{"formula": "calcium lanthanum yttrium telluride CaLa₃Y₂Te₆", "sg": "C2/m", "xc": "r2SCAN+rVV10", "calculated band gap with spin-orbit coupling [eV]": 0.00}
{"formula": "Mg-Pd-Pt compound Mg₃Pd₂Pt₂", "sg": "C2/m", "xc": "r2SCAN", "mean Bader basin volume (Mg) [Å³]": 5.3, "mean Bader basin volume (Pd) [Å³]": 22.4, "mean Bader basin volume (Pt) [Å³]": 24.1}
{"formula": "C₁₆H₁₇ClO", "sg": "P1̄", "xc": "r2SCAN+rVV10", "quadrupole coupling size (Cl) [MHz]": 68.4, "highest NQR line (Cl) [MHz]": 34.2}
{"formula": "amorphous AlN", "case": "Zr on Al's site, mean over sites", "xc": "HSE06", "remark": "this method failed its lab check in oxides; a learned potential made the glass; the carrier often lies away from the defect", "transition level above valence band (+1/-1) [eV]": 3.03, "transition level below conduction band (+1/-1) [eV]": 0.49}